vdW-DF2 predicts that monoclinic CoBiS₄ (C2/m, No. 12) has a lowest optical phonon at the zone centre (negative if imaginary) of 81.00 cm⁻¹.